Calculated properties

formula; space group; theory; result
cubic SrCaIn4O8; F-43m, #216; DFT (PBEsol); "cell volume (56 atoms) 820.8 Å³; volume per atom 14.66 Å³"
trigonal Zn2SeTe; P3m1, #156; DFT (PBEsol); cell volume (4 atoms) 100.4 Å³
hexagonal La2Ge; P-62m, #189; r2SCAN meta-GGA; "volume of the unit cell 277.2 Å³; number of formula units Z 3"
monoclinic Mo3Te2SSe3; Cm, #8; DFT-LDA; "conventional cell volume 377.4 Å³; number of formula units Z 2"